{"compound": "type-I clathrate Ba4Pd3Si20", "method": "DFT (r2SCAN)", "magnetic moment [μB per formula unit]": 0.00}
{"compound": "CsTl4F5", "space_group": "I4", "method": "HSEsol", "magnetic moment [μB per formula unit]": 0.00}
{"compound": "CdGeAsP", "space_group": "No. 24", "method": "r2SCAN+rVV10", "magnetic moment [μB per formula unit]": 0.00}
{"compound": "Fr2Mn2BrCl5", "space_group": "No. 38", "method": "r2SCAN+rVV10", "remark": "not the ground state", "magnetic moment [μB per formula unit]": 10.0}